With DFT (r2SCAN), we obtain for Mg$_{2}$Co$_{2}$P (space group P4/mbm, No. 127) an average Bader volume of Mg of 5.8 Å3, an average Bader volume of Co of 18.5 Å3 and an average Bader volume of P of 21.0 Å3.

With LDA+U, we obtain for HfVO$_{4}$ (space group P-42$_{1}$m, No. 113) a magnetization M of 0.17 μB per atom.

Calculations on Sc$_{3}$Hf$_{3}$FeAs$_{2}$ (space group P-62m, No. 189) with DFT (r2SCAN) yield a Fermi-level density of states of 0.59 per eV per atom.

With r2SCAN+SOC, we obtain for CdIn$_{4}$P$_{4}$S (space group R3m, No. 160) (remark: The undoped crystal's own electrons and holes change the coefficient by 10 μV/K or more up to 10¹⁸ per cm³ at 900 K, and the second set's often at heavier doping and lower temperature too. Those values hang on the gap, and on giving electrons and holes the same relaxation time. r2SCAN usually makes a gap too narrow. HSE06 gives these bands a gap of 1.28 eV) a S (undoped, τ ∝ 1/DOS, 600 K) of -770 μV K⁻¹ and a S (undoped, τ ∝ 1/DOS, 900 K) of -510 μV K⁻¹.